Sr2CaAgN in P4/mmm, tetragonal was studied in r2SCAN+rVV10, where its Sr-site V_zz equals -19.7 ×10²¹ V/m², its quadrupole asymmetry parameter for strontium equals 0.09, its absolute value of the nuclear quadrupole coupling constant of strontium equals 145 MHz, its highest Sr NQR frequency equals 24.2 MHz, its Ca-site V_zz equals -11.8 ×10²¹ V/m² and its quadrupole asymmetry parameter for calcium equals 0.00.
Within r2SCAN meta-GGA, Ta5GeSi2 in I4/mcm, tetragonal is found to have a Ge-site V_zz of 4.63 ×10²¹ V/m², a quadrupole asymmetry parameter for germanium of 0.00, an absolute value of the nuclear quadrupole coupling constant of germanium of 22.0 MHz, a highest Ge NQR frequency of 3.66 MHz, a Si-site V_zz of 2.28 ×10²¹ V/m² and a quadrupole asymmetry parameter for silicon of 0.49.
Within r2SCAN meta-GGA, Pt3Cu in Cmmm, orthorhombic is found to have a Cu-site V_zz of -1.44 ×10²¹ V/m², a quadrupole asymmetry parameter for copper of 0.56, an absolute value of the nuclear quadrupole coupling constant of copper of 7.66 MHz and a highest Cu NQR frequency of 4.03 MHz.
Within r2SCAN+rVV10, C10H12N6O2 in P21/c, monoclinic is found to have an O-site V_zz of -14.3 ×10²¹ V/m², a quadrupole asymmetry parameter for oxygen of 0.84, an absolute value of the nuclear quadrupole coupling constant of oxygen of 8.83 MHz and a highest O NQR frequency of 2.40 MHz.
Mg3Co2P2 in Cmcm, orthorhombic was studied in r2SCAN meta-GGA, where its Co-site V_zz equals -4.66 ×10²¹ V/m², its quadrupole asymmetry parameter for cobalt equals 0.15, its absolute value of the nuclear quadrupole coupling constant of cobalt equals 47.4 MHz and its highest Co NQR frequency equals 10.1 MHz.
AgPuH2Br8 in P-1, triclinic was studied in r2SCAN+rVV10, where its Ag-site V_zz equals -10.2 ×10²¹ V/m², its quadrupole asymmetry parameter for silver equals 0.19, its H-site V_zz equals 1.63 ×10²¹ V/m², its quadrupole asymmetry parameter for hydrogen equals 0.03, its absolute value of the nuclear quadrupole coupling constant of hydrogen equals 0.113 MHz and its highest H NQR frequency equals 0.086 MHz.
Within r2SCAN meta-GGA, CsAcO2 in P63/mmc, hexagonal is found to have an O-site V_zz of 0.96 ×10²¹ V/m², a quadrupole asymmetry parameter for oxygen of 0.00, an absolute value of the nuclear quadrupole coupling constant of oxygen of 0.592 MHz and a highest O NQR frequency of 0.178 MHz.
Within r2SCAN meta-GGA, La2AuGa in P21/m, monoclinic is found to have a Ga-site V_zz of 2.58 ×10²¹ V/m², a quadrupole asymmetry parameter for gallium of 0.84, an absolute value of the nuclear quadrupole coupling constant of gallium of 10.7 MHz and a highest Ga NQR frequency of 5.94 MHz.
Within r2SCAN+rVV10, Sc5HfSb6 in C2/m is found to have a Hf-site V_zz of 0.37 ×10²¹ V/m², a quadrupole asymmetry parameter for hafnium of 0.43, an absolute value of the nuclear quadrupole coupling constant of hafnium of 30.0 MHz and a highest Hf NQR frequency of 6.31 MHz.
Within r2SCAN meta-GGA, CsIrPoO6 in Imma, orthorhombic is found to have a Cs-site V_zz of -0.74 ×10²¹ V/m², a quadrupole asymmetry parameter for cesium of 0.21, an absolute value of the nuclear quadrupole coupling constant of cesium of 0.062 MHz, a highest Cs NQR frequency of 0.013 MHz and a Po-site V_zz of -12.1 ×10²¹ V/m².
Cs5Nb2S4Cl9 in Immm, orthorhombic was studied in r2SCAN+rVV10, where its Nb-site V_zz equals 10.1 ×10²¹ V/m², its quadrupole asymmetry parameter for niobium equals 0.27, its absolute value of the nuclear quadrupole coupling constant of niobium equals 78.2 MHz, its highest Nb NQR frequency equals 13.0 MHz, its S-site V_zz equals 18.9 ×10²¹ V/m² and its quadrupole asymmetry parameter for sulfur equals 0.22.
CuMg14NiO16 in Pmmm, orthorhombic was studied in r2SCAN+U, where its Cu-site V_zz equals 23.3 ×10²¹ V/m², its quadrupole asymmetry parameter for copper equals 0.64, its absolute value of the nuclear quadrupole coupling constant of copper equals 124 MHz, its highest Cu NQR frequency equals 66.1 MHz, its Ni-site V_zz equals -3.33 ×10²¹ V/m² and its quadrupole asymmetry parameter for nickel equals 0.20.
Ho2CuGe6 in Amm2 was studied in r2SCAN meta-GGA, where its Cu-site V_zz equals -0.98 ×10²¹ V/m², its quadrupole asymmetry parameter for copper equals 0.26, its absolute value of the nuclear quadrupole coupling constant of copper equals 5.22 MHz and its highest Cu NQR frequency equals 2.64 MHz.
Within r2SCAN meta-GGA, TiNb2Ge6 in C222, orthorhombic is found to have a Ti-site V_zz of 1.19 ×10²¹ V/m², a quadrupole asymmetry parameter for titanium of 0.07, an absolute value of the nuclear quadrupole coupling constant of titanium of 7.09 MHz, a highest Ti NQR frequency of 1.52 MHz, a Nb-site V_zz of -1.59 ×10²¹ V/m² and a quadrupole asymmetry parameter for niobium of 0.95.
La3AgZn8 in R3m, rhombohedral was studied in r2SCAN meta-GGA, where its Ag-site V_zz equals 0.08 ×10²¹ V/m² and its quadrupole asymmetry parameter for silver equals 0.00.
C20H22B2N2O14 in P-1, triclinic was studied in r2SCAN+rVV10, where its B-site V_zz equals 2.98 ×10²¹ V/m², its quadrupole asymmetry parameter for boron equals 0.24, its absolute value of the nuclear quadrupole coupling constant of boron equals 2.92 MHz, its highest B NQR frequency equals 1.48 MHz, its N-site V_zz equals -2.23 ×10²¹ V/m² and its quadrupole asymmetry parameter for nitrogen equals 0.81.
Y2RhSe in Cmcm was studied in r2SCAN meta-GGA, where its Rh-site V_zz equals 2.97 ×10²¹ V/m², its quadrupole asymmetry parameter for rhodium equals 0.27, its Se-site V_zz equals 2.60 ×10²¹ V/m² and its quadrupole asymmetry parameter for selenium equals 0.58.
MgFeRh4Zn2 in P4/mmm, tetragonal was studied in r2SCAN meta-GGA, where its Mg-site V_zz equals 0.08 ×10²¹ V/m², its quadrupole asymmetry parameter for magnesium equals 0.38, its absolute value of the nuclear quadrupole coupling constant of magnesium equals 0.388 MHz, its highest Mg NQR frequency equals 0.113 MHz, its Fe-site V_zz equals -0.55 ×10²¹ V/m² and its quadrupole asymmetry parameter for iron equals 0.03.
NiAs-type iron mononitride was studied in r2SCAN meta-GGA, where its Fe-site V_zz equals -0.53 ×10²¹ V/m², its quadrupole asymmetry parameter for iron equals 0.00, its N-site V_zz equals 1.00 ×10²¹ V/m², its quadrupole asymmetry parameter for nitrogen equals 0.00, its absolute value of the nuclear quadrupole coupling constant of nitrogen equals 0.494 MHz and its highest N NQR frequency equals 0.370 MHz.
Within r2SCAN meta-GGA, Mg16TiAl12 in I-43m is found to have a Ti-site V_zz of 0.00 ×10²¹ V/m², an Al-site V_zz of -0.55 ×10²¹ V/m², a quadrupole asymmetry parameter for aluminum of 0.41, an absolute value of the nuclear quadrupole coupling constant of aluminum of 1.95 MHz and a highest Al NQR frequency of 0.566 MHz.
La2IrPdAs2O2 in P-4m2, tetragonal was studied in r2SCAN meta-GGA, where its La-site V_zz equals 7.48 ×10²¹ V/m², its quadrupole asymmetry parameter for lanthanum equals 0.28, its absolute value of the nuclear quadrupole coupling constant of lanthanum equals 37.2 MHz, its highest La NQR frequency equals 7.92 MHz, its As-site V_zz equals 2.56 ×10²¹ V/m² and its quadrupole asymmetry parameter for arsenic equals 0.93.
Na2VO(P2O7) in P4bm, tetragonal was studied in r2SCAN+U, where its Na-site V_zz equals -0.78 ×10²¹ V/m², its quadrupole asymmetry parameter for sodium equals 0.49, its absolute value of the nuclear quadrupole coupling constant of sodium equals 1.97 MHz, its highest Na NQR frequency equals 1.02 MHz, its V-site V_zz equals 9.19 ×10²¹ V/m² and its quadrupole asymmetry parameter for vanadium equals 0.00.
KLiMnI4 in I-4 was studied in r2SCAN+U+rVV10, where its K-site V_zz equals 0.58 ×10²¹ V/m², its quadrupole asymmetry parameter for potassium equals 0.00, its absolute value of the nuclear quadrupole coupling constant of potassium equals 0.851 MHz, its highest K NQR frequency equals 0.425 MHz, its Li-site V_zz equals 0.032 ×10²¹ V/m² and its quadrupole asymmetry parameter for lithium equals 0.00.
Within r2SCAN+U, Cs2VF6 in Immm, orthorhombic is found to have a Cs-site V_zz of -0.85 ×10²¹ V/m², a quadrupole asymmetry parameter for cesium of 0.34, an absolute value of the nuclear quadrupole coupling constant of cesium of 0.070 MHz, a highest Cs NQR frequency of 0.015 MHz, a V-site V_zz of 11.2 ×10²¹ V/m² and a quadrupole asymmetry parameter for vanadium of 0.14.